Simulation summary

At the r2SCAN+D4 level, beryllium telluride (BeTe) in P4_2/mnm (+2% axial strain along [110] at fixed cross-section) shows a frequency of the lowest Γ-point optical mode (negative values denote imaginary frequencies) of 27.14 cm-1, an ε_∞ (isotropic average) of 6.516 and a directionally averaged long-wavelength refractive index of 2.553. Measurements on unstrained BeTe (F-43m) find a refractive index of 2.65 (at 589 nm). Measurements on unstrained BeTe (zinc blende, F-43m) find an electronic permittivity of 7 (298 K, infrared reflection).
At the PET-OMAD-S (machine-learned potential) level, Cu5La in F-43m shows a frequency of the lowest Γ-point optical mode (negative values denote imaginary frequencies) of 85.77 cm-1.
According to PBEsol, RbKCa2As2 in P4mm has a frequency of the lowest Γ-point optical mode (negative values denote imaginary frequencies) of 46.58 cm-1, an ε_∞ (isotropic average) of 5.970, a lattice thermal conductivity (κ_xx + κ_yy + κ_zz)/3 at 300 K of 1.091 W/m·K, a lattice thermal conductivity perpendicular to the c axis at 300 K of 1.327 W/m·K, a κ_L along the c axis at 300 K of 0.618 W/m·K and an isotopically pure lattice thermal conductivity κ_pure at 300 K, averaged over x, y and z of 1.101 W/m·K.
According to LDA, beta-indium monoselenide has a frequency of the lowest Γ-point optical mode (negative values denote imaginary frequencies) of 15.50 cm-1.